{"formula": "rhombohedral CaIn2P2", "sg": "R-3m", "xc": "r2SCAN + SOC", "remark": "The undoped crystal's own electrons and holes change the coefficient by 10 μV/K or more up to 10¹⁸ per cm³ at 900 K, and the second set's often at heavier doping and lower temperature too. Those values hang on the gap, and on giving electrons and holes the same relaxation time. r2SCAN usually makes a gap too narrow. HSE06 gives these bands a gap of 1.12 eV", "thermoelectric power of the undoped crystal at 600 K with density-of-states scattering [μV K⁻¹]": 373, "thermoelectric power of the undoped crystal at 900 K with density-of-states scattering [μV K⁻¹]": 319}
{"formula": "tetragonal BaMg4Si3", "sg": "P4/mmm", "xc": "r2SCAN + SOC", "remark": "The undoped crystal's own electrons and holes change the coefficient by 10 μV/K or more up to 10²¹ per cm³ at 300 K, up to 10²¹ at 600 K and up to 10²¹ at 900 K, and the second set's often at heavier doping and lower temperature too. Those values hang on the overlap, and on giving electrons and holes the same relaxation time. r2SCAN can close a real gap. HSE06 gives these bands no gap", "thermoelectric power of the undoped crystal at room temperature with density-of-states scattering [μV K⁻¹]": -24, "thermoelectric power of the undoped crystal at 600 K with density-of-states scattering [μV K⁻¹]": -56, "thermoelectric power of the undoped crystal at 900 K with density-of-states scattering [μV K⁻¹]": -57}
{"formula": "cubic AuCdSb", "sg": "F-43m", "xc": "r2SCAN + SOC", "remark": "The undoped crystal's own electrons and holes change the coefficient by 10 μV/K or more up to 10²¹ per cm³ at 300 K, up to 10²¹ at 600 K and up to 10²¹ at 900 K, and the second set's often at heavier doping and lower temperature too. Those values hang on the overlap, and on giving electrons and holes the same relaxation time. r2SCAN can close a real gap. HSE06 gives these bands no gap", "thermoelectric power of the undoped crystal at room temperature with density-of-states scattering [μV K⁻¹]": 2, "thermoelectric power of the undoped crystal at 600 K with density-of-states scattering [μV K⁻¹]": 2, "thermoelectric power of the undoped crystal at 900 K with density-of-states scattering [μV K⁻¹]": 2}
{"formula": "triclinic C8H5N4NaO4", "sg": "P-1", "xc": "r2SCAN + SOC", "remark": "The holes are so heavy that they may hop rather than move in bands, which the calculation assumes", "thermoelectric power of the undoped crystal at 900 K with density-of-states scattering [μV K⁻¹]": -566}
{"formula": "orthorhombic CaSb2SrZn", "sg": "Cmc21", "xc": "HSE06 + SOC", "thermoelectric power of the undoped crystal at 600 K with density-of-states scattering [μV K⁻¹]": 12, "thermoelectric power of the undoped crystal at 900 K with density-of-states scattering [μV K⁻¹]": -33}
{"formula": "orthorhombic As2BaZn2", "xc": "r2SCAN + SOC", "remark": "The undoped crystal's own electrons and holes change the coefficient by 10 μV/K or more up to 10¹⁸ per cm³ at 600 K and up to 10¹⁹ at 900 K, and the second set's often at heavier doping and lower temperature too. Those values, of which some even have their sign reversed, hang on the gap, and on giving electrons and holes the same relaxation time. r2SCAN usually makes a gap too narrow. HSE06 gives these bands a gap of 0.72 eV", "thermoelectric power of the undoped crystal at 600 K with density-of-states scattering [μV K⁻¹]": -140, "thermoelectric power of the undoped crystal at 900 K with density-of-states scattering [μV K⁻¹]": -155}
{"formula": "tetragonal ordered In0.5Al0.5P", "sg": "P-4m2", "xc": "r2SCAN + SOC", "thermoelectric power of the undoped crystal at 900 K with density-of-states scattering [μV K⁻¹]": -373}
{"formula": "rhombohedral Bi2Ge3Te6", "sg": "R3m", "xc": "HSE06 + SOC", "thermoelectric power of the undoped crystal at room temperature with density-of-states scattering [μV K⁻¹]": 15, "thermoelectric power of the undoped crystal at 600 K with density-of-states scattering [μV K⁻¹]": 24, "thermoelectric power of the undoped crystal at 900 K with density-of-states scattering [μV K⁻¹]": 31}
{"formula": "monoclinic Ag2Ga2SeTe3", "sg": "C2", "xc": "HSE06 + SOC", "thermoelectric power of the undoped crystal at 600 K with density-of-states scattering [μV K⁻¹]": -928, "thermoelectric power of the undoped crystal at 900 K with density-of-states scattering [μV K⁻¹]": -628}
{"formula": "rhombohedral CdGa4Sb4Se", "sg": "R3m", "xc": "HSE06 + SOC", "thermoelectric power of the undoped crystal at room temperature with density-of-states scattering [μV K⁻¹]": -974, "thermoelectric power of the undoped crystal at 600 K with density-of-states scattering [μV K⁻¹]": -495, "thermoelectric power of the undoped crystal at 900 K with density-of-states scattering [μV K⁻¹]": -331}
{"formula": "chalcopyrite Ga0.5Al0.5P", "xc": "r2SCAN + SOC", "thermoelectric power of the undoped crystal at 900 K with density-of-states scattering [μV K⁻¹]": -478}
{"formula": "B2 cadmium(II) oxide", "xc": "HSE06 + SOC", "thermoelectric power of the undoped crystal at room temperature with density-of-states scattering [μV K⁻¹]": -66, "thermoelectric power of the undoped crystal at 600 K with density-of-states scattering [μV K⁻¹]": -35, "thermoelectric power of the undoped crystal at 900 K with density-of-states scattering [μV K⁻¹]": -27}
{"formula": "orthorhombic Ba2O3Pd", "sg": "Immm", "xc": "HSE06 + SOC", "thermoelectric power of the undoped crystal at 900 K with density-of-states scattering [μV K⁻¹]": -865}
{"formula": "tetragonal CaTe2", "sg": "I4/mcm", "xc": "r2SCAN + SOC", "remark": "The undoped crystal's own electrons and holes change the coefficient by 10 μV/K or more up to 10¹⁸ per cm³ at 300 K, up to 10¹⁹ at 600 K and up to 10²⁰ at 900 K, and the second set's often at heavier doping and lower temperature too. Those values, of which some even have their sign reversed, hang on the gap, and on giving electrons and holes the same relaxation time. r2SCAN usually makes a gap too narrow. HSE06 gives these bands a gap of 0.58 eV", "thermoelectric power of the undoped crystal at room temperature with density-of-states scattering [μV K⁻¹]": 446, "thermoelectric power of the undoped crystal at 600 K with density-of-states scattering [μV K⁻¹]": 241, "thermoelectric power of the undoped crystal at 900 K with density-of-states scattering [μV K⁻¹]": 171}
{"formula": "InAlO2", "sg": "R-3m", "xc": "HSE06 + SOC", "thermoelectric power of the undoped crystal at room temperature with density-of-states scattering [μV K⁻¹]": 509, "thermoelectric power of the undoped crystal at 600 K with density-of-states scattering [μV K⁻¹]": 332, "thermoelectric power of the undoped crystal at 900 K with density-of-states scattering [μV K⁻¹]": 244}
{"formula": "hexagonal ordered Ba0.5Sr0.5As", "sg": "P-62m", "xc": "r2SCAN + SOC", "remark": "The undoped crystal's own electrons and holes change the coefficient by 10 μV/K or more up to 10¹⁸ per cm³ at 600 K and up to 10¹⁹ at 900 K, and the second set's often at heavier doping and lower temperature too. Those values, of which some even have their sign reversed, hang on the gap, and on giving electrons and holes the same relaxation time. r2SCAN usually makes a gap too narrow. HSE06 gives these bands a gap of 0.82 eV", "thermoelectric power of the undoped crystal at room temperature with density-of-states scattering [μV K⁻¹]": -521, "thermoelectric power of the undoped crystal at 600 K with density-of-states scattering [μV K⁻¹]": -239, "thermoelectric power of the undoped crystal at 900 K with density-of-states scattering [μV K⁻¹]": -205}
{"formula": "In2S5", "sg": "Cc", "xc": "r2SCAN + SOC", "thermoelectric power of the undoped crystal at 900 K with density-of-states scattering [μV K⁻¹]": -788}
{"formula": "hexagonal Pd2Ge", "sg": "P-62m", "xc": "r2SCAN + SOC", "remark": "The undoped crystal's own electrons and holes change the coefficient by 10 μV/K or more up to 10²¹ per cm³ at 300 K, up to 10²¹ at 600 K and up to 10²¹ at 900 K, and the second set's often at heavier doping and lower temperature too. Those values hang on the overlap, and on giving electrons and holes the same relaxation time. HSE06 gives these bands no gap", "thermoelectric power of the undoped crystal at room temperature with density-of-states scattering [μV K⁻¹]": -4, "thermoelectric power of the undoped crystal at 600 K with density-of-states scattering [μV K⁻¹]": -8, "thermoelectric power of the undoped crystal at 900 K with density-of-states scattering [μV K⁻¹]": -12}
{"formula": "tetragonal Pd5SiSn", "sg": "P4/mmm", "xc": "r2SCAN + SOC", "remark": "The undoped crystal's own electrons and holes change the coefficient by 10 μV/K or more up to 10²⁰ per cm³ at 300 K, up to 10²¹ at 600 K and up to 10²¹ at 900 K, and the second set's often at heavier doping and lower temperature too. Those values hang on the overlap, and on giving electrons and holes the same relaxation time", "thermoelectric power of the undoped crystal at room temperature with density-of-states scattering [μV K⁻¹]": 8, "thermoelectric power of the undoped crystal at 600 K with density-of-states scattering [μV K⁻¹]": 12, "thermoelectric power of the undoped crystal at 900 K with density-of-states scattering [μV K⁻¹]": 14}
{"formula": "cubic BaIrP", "sg": "P213", "xc": "r2SCAN + SOC", "remark": "The undoped crystal's own electrons and holes change the coefficient by 10 μV/K or more up to 10²¹ per cm³ at 300 K, up to 10²¹ at 600 K and up to 10²¹ at 900 K, and the second set's often at heavier doping and lower temperature too. Those values, of which some even have their sign reversed, hang on the overlap, and on giving electrons and holes the same relaxation time. r2SCAN can close a real gap. HSE06 gives these bands no gap", "thermoelectric power of the undoped crystal at room temperature with density-of-states scattering [μV K⁻¹]": -27, "thermoelectric power of the undoped crystal at 600 K with density-of-states scattering [μV K⁻¹]": -36, "thermoelectric power of the undoped crystal at 900 K with density-of-states scattering [μV K⁻¹]": -45}
{"formula": "antiperovskite BiMg3N", "xc": "HSE06 + SOC", "thermoelectric power of the undoped crystal at 600 K with density-of-states scattering [μV K⁻¹]": -55, "thermoelectric power of the undoped crystal at 900 K with density-of-states scattering [μV K⁻¹]": -74}
{"formula": "skutterudite cobalt triarsenide", "xc": "r2SCAN + SOC", "remark": "The undoped crystal's own electrons and holes change the coefficient by 10 μV/K or more up to 10¹⁹ per cm³ at 600 K and up to 10¹⁹ at 900 K, and the second set's often at heavier doping and lower temperature too. Those values hang on the gap, and on giving electrons and holes the same relaxation time. r2SCAN usually makes a gap too narrow. HSE06 gives these bands a gap of 0.58 eV", "thermoelectric power of the undoped crystal at room temperature with density-of-states scattering [μV K⁻¹]": 187, "thermoelectric power of the undoped crystal at 600 K with density-of-states scattering [μV K⁻¹]": 79, "thermoelectric power of the undoped crystal at 900 K with density-of-states scattering [μV K⁻¹]": 56}
{"formula": "orthorhombic NiSiTe", "sg": "Pca21", "xc": "r2SCAN + SOC", "remark": "The undoped crystal's own electrons and holes change the coefficient by 10 μV/K or more up to 10²¹ per cm³ at 300 K, up to 10²¹ at 600 K and up to 10²¹ at 900 K, and the second set's often at heavier doping and lower temperature too. Those values hang on the overlap, and on giving electrons and holes the same relaxation time. r2SCAN can close a real gap. HSE06 gives these bands no gap", "thermoelectric power of the undoped crystal at room temperature with density-of-states scattering [μV K⁻¹]": -4, "thermoelectric power of the undoped crystal at 600 K with density-of-states scattering [μV K⁻¹]": -7, "thermoelectric power of the undoped crystal at 900 K with density-of-states scattering [μV K⁻¹]": -5}
{"formula": "LaAs2P3", "sg": "P21/m", "xc": "r2SCAN + SOC", "remark": "The undoped crystal's own electrons and holes change the coefficient by 10 μV/K or more up to 10²⁰ per cm³ at 300 K, up to 10²⁰ at 600 K and up to 10²⁰ at 900 K, and the second set's often at heavier doping and lower temperature too. Those values, of which some even have their sign reversed, hang on the overlap, and on giving electrons and holes the same relaxation time. r2SCAN can close a real gap. HSE06 gives these bands a gap of 0.09 eV", "thermoelectric power of the undoped crystal at room temperature with density-of-states scattering [μV K⁻¹]": -33, "thermoelectric power of the undoped crystal at 600 K with density-of-states scattering [μV K⁻¹]": -23}
{"formula": "monoclinic NbP2 (niobium diphosphide)", "sg": "C2/m", "xc": "HSE06 + SOC", "thermoelectric power of the undoped crystal at room temperature with density-of-states scattering [μV K⁻¹]": -32, "thermoelectric power of the undoped crystal at 600 K with density-of-states scattering [μV K⁻¹]": -40, "thermoelectric power of the undoped crystal at 900 K with density-of-states scattering [μV K⁻¹]": -36}
{"formula": "trigonal Ge2Sb2Se5", "sg": "P-3m1", "xc": "HSE06 + SOC", "thermoelectric power of the undoped crystal at room temperature with density-of-states scattering [μV K⁻¹]": 30, "thermoelectric power of the undoped crystal at 600 K with density-of-states scattering [μV K⁻¹]": 13, "thermoelectric power of the undoped crystal at 900 K with density-of-states scattering [μV K⁻¹]": 15}
{"formula": "hexagonal AgCuGa2O4", "sg": "P-6m2", "xc": "r2SCAN + SOC", "remark": "The undoped crystal's own electrons and holes change the coefficient by 10 μV/K or more up to 10¹⁹ per cm³ at 600 K and up to 10²⁰ at 900 K, and the second set's often at heavier doping and lower temperature too. Those values, of which some even have their sign reversed, hang on the gap, and on giving electrons and holes the same relaxation time. r2SCAN usually makes a gap too narrow. HSE06 gives these bands a gap of 1.64 eV", "thermoelectric power of the undoped crystal at 600 K with density-of-states scattering [μV K⁻¹]": -469, "thermoelectric power of the undoped crystal at 900 K with density-of-states scattering [μV K⁻¹]": -310}
{"formula": "cubic Ga7Ni3", "sg": "Im-3m", "xc": "r2SCAN + SOC", "remark": "The undoped crystal's own electrons and holes change the coefficient by 10 μV/K or more up to 10²¹ per cm³ at 300 K, up to 10²¹ at 600 K and up to 10²¹ at 900 K, and the second set's often at heavier doping and lower temperature too. Those values, of which some even have their sign reversed, hang on the overlap, and on giving electrons and holes the same relaxation time. HSE06 gives these bands no gap", "thermoelectric power of the undoped crystal at room temperature with density-of-states scattering [μV K⁻¹]": -16, "thermoelectric power of the undoped crystal at 600 K with density-of-states scattering [μV K⁻¹]": -30, "thermoelectric power of the undoped crystal at 900 K with density-of-states scattering [μV K⁻¹]": -41}
{"formula": "YPtSb", "sg": "F-43m", "xc": "r2SCAN + SOC", "remark": "The undoped crystal's own electrons and holes change the coefficient by 10 μV/K or more up to 10¹⁸ per cm³ at 600 K and up to 10¹⁹ at 900 K, and the second set's often at heavier doping and lower temperature too. Those values hang on the gap, and on giving electrons and holes the same relaxation time. HSE06 gives these bands a gap of 0.58 eV", "thermoelectric power of the undoped crystal at room temperature with density-of-states scattering [μV K⁻¹]": -410, "thermoelectric power of the undoped crystal at 600 K with density-of-states scattering [μV K⁻¹]": -210, "thermoelectric power of the undoped crystal at 900 K with density-of-states scattering [μV K⁻¹]": -88}
{"formula": "rhombohedral Ba2BrN", "sg": "R-3m", "xc": "r2SCAN + SOC", "remark": "The undoped crystal's own electrons and holes change the coefficient by 10 μV/K or more up to 10¹⁸ per cm³ at 900 K, and the second set's often at heavier doping and lower temperature too. Those values hang on the gap, and on giving electrons and holes the same relaxation time. r2SCAN usually makes a gap too narrow. HSE06 gives these bands a gap of 1.90 eV", "thermoelectric power of the undoped crystal at 900 K with density-of-states scattering [μV K⁻¹]": -724}
{"formula": "SrWN3", "sg": "P1", "xc": "HSE06 + SOC", "thermoelectric power of the undoped crystal at 900 K with density-of-states scattering [μV K⁻¹]": -886}